First-principles data

Calculations on AgHg3Cl8 (P-1) with r²SCAN+rVV10 yield a NN Hg–Cl separation of 2.36 Å and a NN Ag–Cl separation of 2.47 Å. With r²SCAN+rVV10, we obtain for Si₀.₈₉Zr₀.₁₁O₁.₄₅N₀.₃₆ glass (remark: a learned potential made the glass; this method failed its lab check; its conductivities tend to be low) a thermal conductivity at 300 K from Allen-Feldman theory of 0.888 W m-1 K-1 and a thermal diffusivity (300 K) of 0.478 mm²/s. With r2SCAN meta-GGA, we obtain for TiYAs (I4/mmm) an avg. Bader vol. (Y) of 17.1 Å³, an avg. Bader vol. (Ti) of 14.8 Å³ and an avg. Bader vol. (As) of 29.3 Å³. With PBEsol+D3(BJ), we obtain for Bi₄As₃Se (Pm) a computed energy band gap of 0.0 eV. With r2SCAN meta-GGA, we obtain for ZrCuIn (F-43m) a formation enthalpy of -0.3 eV atom⁻¹. Calculations on LaAl2Si2 (P-3m1) (+2% biaxial strain in the (0001) plane) with DFT (PBEsol) (remark: without LO-TO splitting) yield a maximum zone-center phonon frequency (no LO-TO splitting) of 347 cm⁻¹. With r²SCAN+U, we obtain for Sn₂Ti₅Cu₇Na₁₄O₂₈ (P2/m) a K_0 of 103 GPa. With r²SCAN+rVV10, we obtain for C12H10CoN2O6 (C2/c) an unsigned quadrupole coupling constant (QCC) of Co of 111 MHz and a highest zero-field quadrupole resonance frequency of the Co nuclei of 22.8 MHz. With r2SCAN meta-GGA, we obtain for Na₂GeIr₂S₆ (C2/m) a S 3p-band center vs. VBM (occupied states) of -3.16 eV. With HSE12, we obtain for C11b Cr2Al (I4/mmm) a computed energy band gap of 0.0 eV. With r2SCAN meta-GGA, we obtain for ZnMnSeS (R3m) an electron density-of-states effective mass of 0.90 m0, a conduction band effective density of states N_c at 300 K of 2.1e+19 cm⁻³, an energy separation to the next conduction band of the same spin of 0.16 eV, a hole effective mass m_p* of 0.89 m0, a hole DOS effective mass of 1.8 m0 and a N_v at 300 K of 6e+19 cm⁻³. Calculations on tetragonal CuAlSe₂ (110) grown on rhombohedral LaAlO₃ (101̄4) with r²SCAN+rVV10 yield a work of interfacial separation of 1.52 J/m2, a minimum interfacial distance of 1.77 Å and an interface dipole potential of 1.57 eV.